DFT results

| Formula | Space group | Theory | 46 component of the elastic stiffness tensor in Voigt notation [GPa] |
|---|---|---|---|
| Ba7Au4O | C2/m | r²SCAN | -5.2 |